formula & space group & functional & remark & result \\
\hline
SnGe & P6₃mc, no. 186 & GGA-PBEsol & - & volume of the unit cell 114.0 Å³; number of formula units Z 2 \\
C₂₄H₂₀O₄ & P2₁/c, no. 14 & r2SCAN+D4 & - & unit-cell volume (96 atoms) 874.7 Å³; volume per atom 9.111 Å³ \\
GeSnO4 & P21/m & GGA-PBE & - & cell volume (12 atoms) 153.6 Å³ \\
Mn₂ScN & P4/nmm, no. 129 & r2SCAN meta-GGA & - & volume of the conventional unit cell 103.7 Å³; number of atoms in the cell 8; volume per atom 12.96 Å³ \\
La3Pd2Ga9 & Immm & r2SCAN meta-GGA & - & unit cell volume (Z = 2) 552.4 Å³ \\
Ba₂H₃At & P3̄m1, no. 164 & r2SCAN meta-GGA & - & unit-cell volume (6 atoms) 147.2 Å³ \\
SnZn₂SiAs₄ & P1, no. 1 & r2SCAN meta-GGA & - & unit cell volume (16 atoms) 375.4 Å³; volume per atom 23.46 Å³ \\
BaSrCa4P2Bi2 & I4mm & SevenNet-0 (machine-learned potential) & - & unit cell volume 755.6 Å³; number of formula units Z 2 \\
KNa2PO4 & Pmn21 & r2SCAN+rVV10 & - & unit cell volume (16 atoms) 224.3 Å³ \\
Pt₃Pd & R3̄m, no. 166 & EAM (force field) & - & unit cell volume (hexagonal axes, Z = 3) 178.9 Å³ \\
CaTlBr₃ & Pm3̄m, no. 221 & PET-MAD-S 1.6 (machine-learned potential) & - & cell volume 178.3 Å³; number of atoms in the cell 5 \\
CuAuSrGe₂ & I4̄m2, no. 119 & DFT-LDA & - & cell volume V (Z = 2) 189.8 Å³ \\
PtLaCa & Cmcm, no. 63 & BEEF-vdW & - & cell volume (Z = 4) 384.9 Å³; volume per atom 32.07 Å³ \\
Bi₈Ni₆Sc₆Y₃CaK₃Se₃ & P3m1, no. 156 & r2SCAN meta-GGA & - & conventional cell volume 797.1 Å³; number of atoms in the cell 30 \\
FeTe₂O₅Br & P2₁/c, no. 14 & revPBE & it relaxed far from the starting structure & cell volume V 1733 Å³; number of formula units Z 8; volume per atom 24.07 Å³ \\
In2BiP & P4mm & PET-MAD-S 1.6 (machine-learned potential) & doubtful: it relaxed to a cell whose proportions differ from the given one's by over 8% & unit-cell volume (4 atoms) 110.3 Å³; volume per atom 27.56 Å³ \\
Cu₃NiO₆H₆Cl₂ & R3̄m, no. 166 & r2SCAN+U & - & volume of the unit cell (hexagonal axes) 561.6 Å³; number of atoms in the cell 54 \\
Fe₂MnC & P2₁/c, no. 14 & GGA-PBEsol & - & cell volume V 139.1 Å³; number of formula units Z 4; volume per atom 8.697 Å³ \\
CaY7Bi8 & Fm-3m & r2SCAN meta-GGA & - & unit cell volume (64 atoms) 2038 Å³; volume per atom 31.85 Å³ \\
Al₂GaIn₃As₅P & Cm, no. 8 & GGA-PBEsol & - & cell volume 598.0 Å³; number of atoms in the cell 24 \\
andalusite (Al₂SiO₅) & - & HSE06 hybrid DFT & - & unit-cell volume 341.8 Å³; number of atoms in the cell 32 \\
Al₃N₂P & P31m, no. 157 & GGA-PBEsol & - & unit cell volume 159.0 Å³; number of atoms in the cell 12 \\
In₅P₄As & Imm2, no. 44 & PET-MAD-S 1.6 (machine-learned potential) & - & unit cell volume 524.9 Å³; number of formula units Z 2 \\
tetragonal Ruddlesden-Popper Sr3Hf2O7 & I4/mmm & r2SCAN meta-GGA & - & unit-cell volume 350.3 Å³; number of formula units Z 2 \\